## Ba2YBiO6 in C2/m
HSE06 results
volume of the conventional unit cell (20 atoms): 314.0 Å³

## fct FePt
PBEsol results
volume of the conventional unit cell: 26.81 Å³
number of formula units Z: 1

## monoclinic CdHgZn₄Se₂Te₄ in P2
r2SCAN results
volume of the conventional unit cell (Z = 1): 310.5 Å³

## cubic K₃SbCl₆ in Fm-3m
MACE-MPA-0 (machine-learned potential) results
volume of the conventional unit cell (40 atoms): 1436 Å³